* tetragonal Si$_{2}$N in P4$_{2}$/mnm: DFT (PBEsol) unit-cell volume 116.7 Å³, number of atoms in the cell 6
* Mg4Sn3SiN8 in P3m1: DFT (PBEsol) unit-cell volume (16 atoms) 210.2 Å³
* triclinic MnSb$_{2}$F$_{12}$ in P$\bar{1}$: DFT (LDA) unit-cell volume 190.1 Å³, number of atoms in the cell 15, volume per atom 12.67 Å³
* monoclinic VSbO$_{5}$ in Cc: r2SCANh unit-cell volume 385.8 Å³, number of formula units Z 4, volume per atom 13.78 Å³
* Pt in Fm-3m: DFT (PBE) unit-cell volume 62.29 Å³, number of atoms in the cell 4
* tetragonal Ti$_{4}$RuFe$_{3}$ in P4/mmm: DFT (r2SCAN) unit-cell volume (Z = 1) 105.2 Å³
* rhombohedral CsSbF$_{6}$ in R$\bar{3}$m: PBE0 unit-cell volume (hexagonal axes, 24 atoms) 501.4 Å³
* hcp Fe in P63/mmc: PET-MAD-S 1.6 (machine-learned potential) unit-cell volume 19.67 Å³, number of atoms in the cell 2
* tetragonal GdSeF in P4/nmm: SevenNet-l3i5+D3(BJ) (machine-learned potential) unit-cell volume 108.6 Å³, number of atoms in the cell 6
* monoclinic NiMnIn$_{2}$O$_{6}$ in P2$_{1}$/c: r2SCAN+U unit-cell volume (20 atoms) 208.2 Å³, volume per atom 10.41 Å³
* RbZr4N5 in P63mc: r2SCAN+rVV10 unit-cell volume 272.8 Å³, number of formula units Z 2
* Si2CO2 in Pnma: r2SCAN+rVV10 unit-cell volume 675.0 Å³, number of formula units Z 12